DFT results

[PBEsol] magnetite (Fe3O4): unit cell volume (Z = 8) = 573.3 Å³
[r2SCAN] SnSi2GeO8 in C2: cell volume V = 362.6 Å³, number of atoms in the cell = 24, volume per atom = 15.11 Å³
[r²SCAN+rVV10] V3Cr2I12 in C2/m: cell volume = 1123 Å³, number of formula units Z = 2, volume per atom = 33.03 Å³
[PBEsol] AmO2 in I41/amd: conventional cell volume (12 atoms) = 198.9 Å³